* HgPSe$_2$S (P$\bar{1}$): r2SCAN electron effective mass 0.35 m0
* NaPbOCl (P4/nmm): r²SCAN+rVV10 electron effective mass 0.53 m0
* GaCuS2 (P3m1): LAK electron effective mass 0.27 m0; vs experimental value: GaCuS2 (I-42d): electron mass = 0.13 m_e (phase-shift-difference)
* ScY$_2$GaN$_4$ (R$\bar{3}$m): PBEsol electron effective mass 0.31 m0
* MgZnO2 (P-4m2), +2% biaxial strain in the (100) plane, other dimensions held: PBE+rVV10L electron effective mass 0.25 m0
* NaPCO (R3m): PBEsol electron effective mass 1.48 m0
* KInTe$_2$ (I4/mcm): r²SCAN+rVV10 electron effective mass 0.30 m0
* ordered Ge$_{0.5}$Si$_{0.5}$O$_2$ (I$\bar{4}$m2): LDA electron effective mass 0.41 m0
* Pb2MgSe2Te (I4/mmm): r2SCAN electron effective mass 0.20 m0
* cadmium sulfide (P6$_3$mc): r2SCAN electron effective mass 0.15 m0; vs experimental value: CdS (phase not stated): electron mass = 0.2 m_e (isotropic)
* MgZnSSe (P3m1), at 6 GPa: LDA electron effective mass 0.18 m0
* BaCa2Sb2 (P-3m1): PBEsol electron effective mass 0.50 m0
* BaMg$_2$Sb$_2$ (P$\bar{3}$m1): LDA electron effective mass 0.31 m0
* alpha-Zr$_2$N$_2$S, +2% equibiaxial strain in (0001): LDA electron effective mass 0.45 m0
* NbO$_2$I (Ama2): r2SCAN electron effective mass 0.71 m0
* BeZnS2 (P-4m2), -1.2% uniaxial strain along [100]: LDA electron effective mass 0.39 m0